Calculated properties

* monoclinic Cu<sub>2</sub>SiS<sub>3</sub>: r2SCANh unit cell volume (Z = 4) 419.3 Å³
* LiAgIn2Te4 (I-4): PBE+D3 volume of the unit cell (Z = 2) 530.1 Å³, volume per atom 33.13 Å³
* Pb<sub>3</sub>Fe<sub>2</sub>O<sub>4</sub>Cl<sub>2</sub> (I4/mmm): DFT (PBEsol) volume of the unit cell 357.1 Å³, number of atoms in the cell 22
* V<sub>2</sub>Sn (I4/mmm): DFT (r2SCAN) conventional cell volume 208.6 Å³, number of formula units Z 4, volume per atom 17.38 Å³
* Ca<sub>8</sub>Fe<sub>5</sub>W<sub>3</sub>O<sub>24</sub> (P-1): r2SCAN+U unit cell volume 461.6 Å³, number of formula units Z 1
* gallium monophosphide: B3LYP cell volume V (8 atoms) 169.4 Å³, volume per atom 21.17 Å³
* cerium hexaboride (Pm-3m): PBEsol+D3(BJ) volume of the unit cell (7 atoms) 67.08 Å³
* HfVMo (Imma): DFT (r2SCAN) unit cell volume (Z = 4) 203.6 Å³